Computed values

monoclinic AgAs2 (P21/c), temperature: 600, carriers: electrons, doping: 19 by AMSET, without screening, in r2SCAN with spin-orbit coupling => AMSET thermopower at n = 10¹⁹ cm⁻³ and T = 600 K -369 μV/K